tetragonal Cs3Mg2F7 (space group I4/mmm) / r2SCAN+U, scaled to measurement / energy of Mn²⁺'s emission from r2SCAN+U: 2.15 eV
monoclinic Ca4Ta2O9 (space group P2_1/c) / r2SCAN+U, scaled to measurement / energy of Mn²⁺'s emission from r2SCAN+U: 1.84 eV